DFT results

formula & symmetry & theory & result \\
\hline
orthorhombic Cu$_2$Au$_2$Te$_5$Se & Pmmn, no. 59 & r2SCAN meta-GGA & volume of the unit cell (20 atoms) 523.4 Å³ \\
NaBeH$_3$ perovskite & - & r2SCAN meta-GGA & volume of the unit cell 36.75 Å³; number of formula units Z 1 \\
rock-salt InN & Fm-3m & GGA-PBEsol & cell volume V (8 atoms) 100.4 Å³; volume per atom 12.55 Å³ \\
trigonal CsTiO$_6$Cl & P312, no. 149 & r2SCAN+D3(BJ) & unit-cell volume 137.3 Å³; number of atoms in the cell 9 \\
Rh2Pt6Zn & P42/mnm & r2SCAN meta-GGA & cell volume 265.0 Å³; number of formula units Z 2 \\
monoclinic Cd$_3$ZnS$_2$Te$_2$ & Pm, no. 6 & Stillinger-Weber (force field) & cell volume V 220.4 Å³; number of formula units Z 1 \\
orthorhombic MgZn$_3$Te$_4$ & Amm2, no. 38 & rev-vdW-DF2 & volume of the conventional unit cell 514.8 Å³; number of formula units Z 2 \\
La4RuAu3 & Pmm2 & r2SCAN meta-GGA & unit cell volume (Z = 1) 213.7 Å³ \\
orthorhombic TiIrO$_4$ & Cmmm, no. 65 & MACE-MPA-0 (machine-learned potential) & cell volume V (Z = 2) 133.1 Å³; volume per atom 11.09 Å³ \\
CoPS3 & C2/m & r2SCAN+D4 & volume of the conventional unit cell 379.8 Å³; number of formula units Z 4 \\
tetragonal Cd$_2$GeTe$_4$ & I-42m, no. 121 & r2SCAN+rVV10 & cell volume V 481.5 Å³; number of atoms in the cell 14 \\
BaCa2FeO5 & Immm & r2SCAN meta-GGA & conventional cell volume (18 atoms) 241.3 Å³ \\
tetragonal TiRu$_2$Al & P4/mmm, no. 123 & GGA-PBEsol & cell volume 54.49 Å³; number of atoms in the cell 4 \\
beryllium zinc mercury telluride BeZnHg3Te5 & P1 & GGA-PBEsol & unit cell volume (10 atoms) 301.8 Å³ \\
monoclinic Cd$_4$S$_3$Se & Cm, no. 8 & Stillinger-Weber (force field) & volume of the conventional unit cell (16 atoms) 408.4 Å³ \\
hematite (iron(III) oxide) & - & HSE06 hybrid DFT & unit-cell volume (hexagonal axes, 30 atoms) 301.2 Å³ \\
barium copper chromium arsenide BaCuCrAs2 & I-4m2 & HSE06 hybrid DFT & cell volume V 223.6 Å³; number of formula units Z 2 \\
chalcopyrite silver indium diselenide & I-42d, no. 122 & DFT-LDA & unit cell volume (Z = 4) 432.3 Å³; volume per atom 27.02 Å³ \\
rhombohedral RbNa$_2$Cu$_3$P$_2$ & R-3m, no. 166 & PBEsol+D3(BJ) & unit cell volume (hexagonal axes, Z = 3) 444.0 Å³ \\
rhombohedral tantalum diselenide & R-3m, no. 166 & r2SCAN+D3(BJ) & volume of the conventional unit cell (hexagonal axes, Z = 3) 201.7 Å³ \\
orthorhombic BaMnIrO$_6$ & Ima2, no. 46 & r2SCAN+U & unit cell volume 485.3 Å³; number of formula units Z 4 \\
monoclinic As$_2$InSe$_4$Cl & C2/m, no. 12 & GGA-PBEsol & volume of the unit cell (Z = 2) 385.7 Å³ \\
tetragonal Nb$_2$FePtSn$_2$ & I-42d, no. 122 & r2SCAN+rVV10 & cell volume (Z = 4) 449.6 Å³; volume per atom 18.73 Å³ \\
rhombohedral RbAu$_3$Ge & R3m, no. 160 & DFT-LDA & volume of the conventional unit cell (hexagonal axes, 15 atoms) 347.5 Å³ \\